{"formula": "orthorhombic Cs4CdPdTe4", "sg": "Ibam", "case": "(010) surface plane", "xc": "r2SCAN+rVV10", "γ_surf [J/m2]": 0.20}
{"formula": "K2HfSi3O9", "sg": "P63/m", "case": "(10-10) surface", "xc": "r2SCAN meta-GGA", "γ_surf [J/m2]": 0.86}